formula  method  remark  valence offset (film less substrate) [eV]  conduction offset (film less substrate) [eV]
Ibam SiS₂ (010)/I4/mcm Ba₃TiS₅ (001) heterojunction  r2SCAN+rVV10 with HSE06 band edges  -  -2.42  -0.75
P6₃/mmc GaS (0001)/Imma Zn₂SnO₄ (101) [spinel (111)] heterojunction  r2SCAN+rVV10 with HSE06 band edges  -  -0.539  -1.08
Pmc2₁ ScAlN₂ (100) [wurtzite (11-20)]/Pmn2₁ Cu₃AsS₄ (010) heterojunction, fit 2  r2SCAN+rVV10 with HSE06 band edges  -  -0.143  3.10
C2/m Al₂O₃ (100)/Fm3̄m NiO (100) heterojunction  r2SCAN+rVV10 with HSE06 band edges  -  -1.39  0.62
Fm3̄m SrTe (100)/F4̄3m BP (110) heterojunction  r2SCAN+rVV10 with HSE06 band edges  -  -0.277  -0.0296
Pnma InSbS₃ (001)/Fm3̄m PbTe (111) heterojunction  r2SCAN+rVV10 with HSE06 band edges  -  -1.97  -0.198
F-43m GaAs(110) on P-4m2 AlInAs2(100) [zincblende (110)], fit 3  HSE06 hybrid DFT  this method missed its lab check  0.14  0.06
Fd3̄m Lu₂Sn₂O₇ (110)/F4̄3m InP (110) heterojunction  r2SCAN+rVV10 with HSE06 band edges  -  -2.37  0.696
P4₂/mnm ZnF₂ (100)/Cmc2₁ K₂S₃ (110) heterojunction  r2SCAN+rVV10 with HSE06 band edges  -  -4.25  -0.463
Cmcm DyCl₃ (001)/P6₃/mmc MoTe₂ (0001) heterojunction  r2SCAN+rVV10 with HSE06 band edges  4f levels left out  -3.57  0.00867
Pnma Sr₃SiO (100)/I4̄2d SiO₂ (100) heterojunction  r2SCAN+rVV10 with HSE06 band edges  -  6.64  -0.50
P4₂/mnm MgF₂ (100)/C2/m AlNbO₄ (201̄) heterojunction  r2SCAN+rVV10 with HSE06 band edges  -  -4.02  0.497
Pnna GeAsSe (001)/Pbca HfO₂ (001) heterojunction  r2SCAN+rVV10 with HSE06 band edges  -  2.04  -1.69
R3m InSe (0001)/Cmm2 V₂MoO₈ (010) heterojunction  r2SCAN+rVV10 with HSE06 band edges  -  1.49  0.67
R3̄m NaHoS₂ (0001)/P6₃/mmc TlInS₂ (0001) heterojunction  r2SCAN+rVV10 with HSE06 band edges  4f levels left out  -1.11  1.21
F4̄3m ZnTe (110)/R3̄m RbSmS₂ (101̄4) heterojunction  r2SCAN+rVV10 with HSE06 band edges  4f levels left out  1.27  0.210